Simulation summary

formula; space group; functional; result
Au2FePd8; C2/m, #12; r2SCAN + spin-orbit coupling; Au orbital magnetic moment (spin quantization axis along b) 0.018 Bohr magnetons
Co2LaZn2; C2/m, #12; r2SCAN + spin-orbit coupling; Co orbital magnetic moment (spin quantization axis along b) 0.063 Bohr magnetons
NiCr2S4; Fd-3m; r2SCAN + spin-orbit coupling; "orbital magnetic moment of nickel with spins along the a axis 0.108 Bohr magnetons; orbital magnetic moment of chromium with spins along the a axis -0.015 Bohr magnetons"
Co2Rb2RhS4; Fmmm, #69; r2SCAN + spin-orbit coupling; "orbital magnetic moment of cobalt with spins along the a axis 0.027 Bohr magnetons; orbital magnetic moment of rhodium with spins along the a axis 0.001 Bohr magnetons; orbital magnetic moment of sulfur with spins along the a axis 0.002 Bohr magnetons; Co orbital magnetic moment (spin quantization axis along b) 0.016 Bohr magnetons; Rh orbital magnetic moment (spin quantization axis along b) 0.008 Bohr magnetons; S orbital magnetic moment (spin quantization axis along b) 0.002 Bohr magnetons"
CoMnNbTi; P4mm, #99; r2SCAN + spin-orbit coupling; "orbital magnetic moment of manganese with spins along the a axis 0.002 Bohr magnetons; orbital magnetic moment of cobalt with spins along the a axis 0.045 Bohr magnetons"
Ni12Si3V; P4/mmm, #123; r2SCAN + spin-orbit coupling; "vanadium orbital moment m_orb for S ∥ c -0.003 Bohr magnetons; orbital magnetic moment of vanadium with spins along the a axis -0.001 Bohr magnetons"
Fe3Pt; I4/mmm; r2SCAN + spin-orbit coupling; "platinum orbital moment m_orb for S ∥ c 0.091 Bohr magnetons; orbital magnetic moment of platinum with spins along the a axis 0.107 Bohr magnetons"
Cr3FeIr12; P4/mmm, #123; r2SCAN + spin-orbit coupling; iron orbital moment m_orb for S ∥ c 0.094 Bohr magnetons
LaCrWO6; P-31c; r2SCAN + spin-orbit coupling; "tungsten orbital moment m_orb for S ∥ c -0.010 Bohr magnetons; Cr orbital moment for magnetization along [1 −1 0] -0.026 Bohr magnetons; W orbital moment for magnetization along [1 −1 0] -0.006 Bohr magnetons"
Cr2Pd9V; P4/mmm, #123; r2SCAN + spin-orbit coupling; vanadium orbital moment m_orb for S ∥ c -0.007 Bohr magnetons
Hf2Mn2Ga; P4/mbm; r2SCAN + spin-orbit coupling; Mn orbital moment for magnetization along [110] -0.016 Bohr magnetons
Br4Cl2Cs2Mn; I4/mmm, #139; r2SCAN + spin-orbit coupling; "manganese orbital moment m_orb for S ∥ c 0.052 Bohr magnetons; Mn orbital moment for magnetization along [110] 0.019 Bohr magnetons; Br orbital moment for magnetization along [110] 0.008 Bohr magnetons"
CoRu2V; P4/mmm, #123; r2SCAN + spin-orbit coupling; "Co orbital magnetic moment (spin quantization axis along b) 0.065 Bohr magnetons; orbital magnetic moment of cobalt with spins along the a axis 0.063 Bohr magnetons"
CuIn2MnRh4; P4/mmm, #123; r2SCAN + spin-orbit coupling; "Rh orbital magnetic moment (spin quantization axis along b) -0.007 Bohr magnetons; rhodium orbital moment m_orb for S ∥ c -0.005 Bohr magnetons"
Co2S6Ta9; P-62m, #189; r2SCAN + spin-orbit coupling; "cobalt orbital moment m_orb for S ∥ c 0.050 Bohr magnetons; orbital magnetic moment of cobalt with spins along the a axis 0.063 Bohr magnetons"
CrF4In; C2/m, #12; r2SCAN + spin-orbit coupling; Cr orbital magnetic moment (spin quantization axis along [0.06 0 1]) -0.026 Bohr magnetons